Calculated properties

Y2RuO6 (C2/c) / r2SCAN meta-GGA / unit-cell volume 456.8 Å³ / number of atoms in the cell 36
Rb4OBr2 (I4/mmm, tetragonal) / r2SCAN meta-GGA / cell volume V 512.9 Å³ / number of formula units Z 2
Sn3Pd5Cu3 (Cm, monoclinic) / r2SCAN meta-GGA / volume of the conventional unit cell 342.6 Å³ / number of atoms in the cell 22 / volume per atom 15.57 Å³
Cl (Cmce, orthorhombic) / DFT-LDA (remark: doubtful: it relaxed to a cell whose proportions differ from the given one's by over 8%) / unit cell volume 179.2 Å³ / number of atoms in the cell 8
AuCuLu10 (I4/mmm, tetragonal) / HSE06 hybrid DFT / volume of the conventional unit cell (Z = 2) 667.7 Å³
AlInBN3 (P3m1, trigonal) / GGA-PBE / conventional cell volume 129.4 Å³ / number of formula units Z 2
LaScIn2N4 (C2/m) / GGA-PBEsol / cell volume (Z = 2) 218.2 Å³ / volume per atom 13.63 Å³
SnZnPb4Te6 (P-3m1, trigonal) / MACE-MPA-0 (machine-learned potential) / unit cell volume (12 atoms) 394.5 Å³ / volume per atom 32.88 Å³